Simulation summary

Compound & Space group & Case & Functional & Remark & Result \\
\hline
amorphous Cu46Zr46Al8 & - & - & DFT (r2SCAN) & a learned potential made the glass & material density 7.06 g/cm3 \\
Al7P4Sb3 & R3m & - & BEEF-vdW & - & volume 24.7 Å³/atom \\
Au7Ni & Fm-3m & - & MS-B86bl & - & volume 16.3 Å³/atom \\
Nd3O7Sb & Cmcm & - & DFT (r2SCAN) & - & hole effective mass along [100] 0.82 m₀; effective mass of holes in the b direction 3.4 m₀; hole effective mass along the c axis 4.3 m₀ \\
Ga3Ni4V & P4/mmm & - & DFT (r2SCAN) & - & avg. Bader vol. (V) 10.3 Å³; avg. Bader vol. (Ni) 12.5 Å³; avg. Bader vol. (Ga) 11.8 Å³ \\
CdCl2·2H2O & C2/m & - & r2SCAN+rVV10 & - & d_NN(O–H) 0.97 angstrom; d_NN(H–Cl) 2.24 angstrom; d_NN(Cd–O) 2.27 angstrom \\
F-43m ZnS(110) on Fd-3m MgSc2S4(110) & - & - & r2SCAN+rVV10 & - & work of separation W_sep 0.628 J/m2; smallest cross-interface atomic separation 2.28 angstrom; potential step due to the interface dipole 0.422 eV \\
CsHgLiS2 & Cmme & cesium on the mercury site (Cs_Hg) & r2SCAN+rVV10 with HSE06 band edges & - & (0/-) CTL above the VBM 2.00 eV; (0/-) CTL below the CBM 1.49 eV \\